Computed values

When Y3MgAgAu2Ga2 in #38 is calculated with DFT (r2SCAN), the unscreened plasma energy of free electrons is 3.81 eV, the least unscreened plasma energy over polarisations is 2.61 eV, the lowest plasmon is 12.95 eV, the plasmonic quality −ε1/ε2 at 633 nm is 0.23, the sunlight absorbed by an opaque piece is 40 % and the daylight through a 10 nm film is 25 %.

When Fe3CuAl4 in #123 is calculated with DFT (r2SCAN), the absorption of a small sphere in water (400 to 700 nm) is 17 μm²/μm³ and the absorption of a small sphere in water (700 to 1350 nm) is 5.6 μm²/μm³.

When fcc Co(111) on tetragonal HgCdTe2(100) [zincblende (110)] is calculated with r²SCAN+rVV10, the shortest distance across is 2.48 Å and the interface dipole is 0.758 eV.

When CrB-type nickel monoboride is calculated with SCAN, the density of states within about 0.2 eV of the Fermi level is 0.272 states/eV per atom and the mean Fermi velocity is 4.822 10⁵ m/s.

When Li2BaCaAs2 in #164 is calculated with PBE0, the lowest optical phonon at the zone centre (negative if imaginary) is 75.85 cm⁻¹.

When Ca2Fe2Ni15 in #166 is calculated with DFT (r2SCAN), the volume is 12.5 Å³ per atom.

When a two-dimensional crystal of BiSb3Te6 in #6 (1 monolayer) is calculated with PET-OMat-S+D3(BJ) (machine-learned potential), the cleavage energy is 0.38 J/m².

We ran DFT (r2SCAN) on an Al substitutional on Mg (Al(Mg)) in MgAuAg3 in #15 (1 of 6 replaced) and found that its density of states within about 0.4 eV of the Fermi level is 0.268 states/eV per atom.